Computed values

Crystal, Space group, Functional, Cell volume [Å³], Number of atoms in the cell, Volume per atom [Å³]
NaTa3O8, Ibam, r2SCAN, 529.4, 48, 11.03